DFT results

With r2SCAN, we obtain for tetragonal AgLi2AsSe4 (space group #121) a magnetic moment of 0.00 μB/formula unit.
With r2SCAN, we obtain for CoNiIr4 (space group P4/mmm) (remark: another spin order may be lower) a magnetic moment of 1.41 μB/formula unit.
Calculations on Cr2TiTe6 (space group C2/m) with r²SCAN+rVV10 yield a magnetic moment of 5.28 μB/formula unit.
Calculations on tetragonal CeTeF (space group #129) with LDA (remark: another spin order may be lower) yield a magnetic moment of 0.96 μB/formula unit.